Calculated properties

Q: What does PET-OMat-S (machine-learned potential) give for tetragonal Ga2Fe6N (P4/mmm)?
A: The unit cell volume is 101.3 Å³, the number of atoms in the cell is 9 and the volume per atom is 11.26 Å³.

Q: What does MACE-MPA-0+D3(BJ) (machine-learned potential) give for orthorhombic manganese monoselenide (MnSe) (Cmc21) (remark: doubtful)?
A: The unit-cell volume is 202.8 Å³, the number of atoms in the cell is 8 and the volume per atom is 25.35 Å³.